## La3 Ni4 Si4 (Immm)
r2SCAN results
magnetic moment: 0.00 μB/formula unit

## Cu1 F6 Ti1 (P-1)
HSEsol results
remark: other calculations of this phase find no net moment
magnetic moment: 1.00 μB/formula unit

## Ga12 Ni1 O19 (R-3)
r2SCAN results
remark: the magnetic order is undecided
magnetic moment: 2.00 μB/formula unit

## Co3 Fe1 Mn2 Ni6 (Pmm2)
r2SCAN results
remark: another spin order may be lower
magnetic moment: 19.72 μB/formula unit